{"formula": "monoclinic Zr2Se3S", "sg": "Cm, monoclinic", "case": "in the Sn2Se3S lattice", "xc": "PBE+D3(BJ)", "calculated min. direct gap [eV]": 0.356}
{"formula": "zinc-blende ZnTe", "case": "(001) plane strained biaxially by -1%", "xc": "PBE0", "calculated min. direct gap [eV]": 2.916, "experimental value": "unstrained ZnTe (cubic, F-43m): band gap = 2.26 eV (300 K)"}
{"formula": "rock-salt SrSe", "sg": "Fm-3m", "case": "+1.5% uniaxial strain along [001], other dimensions held", "xc": "GW (G₀W₀@PBEsol)", "calculated min. direct gap [eV]": 4.079, "experimental value": "unstrained SrSe (NaCl structure, Fm-3m): smallest direct gap = 4.47 eV (2 K, at X)"}
{"formula": "orthorhombic Sc2InN3", "sg": "Immm, orthorhombic", "xc": "mBJ", "calculated min. direct gap [eV]": 2.592}
{"formula": "trigonal Al2PAs", "sg": "P3m1, trigonal", "case": "(11-20) plane strained biaxially by +2.4%", "xc": "DFT-PBEsol", "calculated min. direct gap [eV]": 1.700}
{"formula": "cubic Ba2AgSb", "sg": "Fm-3m, cubic", "case": "under biaxial strain of +3% in the (001) plane, other dimensions fixed", "xc": "PBE0", "calculated min. direct gap [eV]": 1.482}
{"formula": "2H-LiNbS2", "sg": "P6_3/mmc, hexagonal", "case": "at p = 3 GPa", "xc": "PBE0@PBE", "calculated min. direct gap [eV]": 2.788}
{"formula": "cubic BaF2", "sg": "Fm-3m", "case": "at 8 GPa", "xc": "GW (G₀W₀@LDA)", "calculated min. direct gap [eV]": 10.60, "experimental value": "BaF2 (fluorite, Fm-3m) at ambient pressure: smallest direct gap = 11.0 eV (single crystal, Γ15-Γ1 interband transition, above exciton peak, reflection spectra)"}